DFT results

CaMnWO6 (P312) / WC / largest atomic spin magnetic moment: 2.668 Bohr magnetons
(010)-oriented CoAuNa2O4 surface (Amm2), 3.6 Å thick / HISS (remark: not the ground state) / largest atomic spin magnetic moment: 1.771 Bohr magnetons
Mn3Nb2Ge (P6_3/mmc) / DFT-HSE06 / largest atomic spin magnetic moment: 3.921 Bohr magnetons
(110)-oriented Ni2Ge3O8 surface (C2/m), 4.9 Å thick / HSE03 / largest atomic spin magnetic moment: 1.703 Bohr magnetons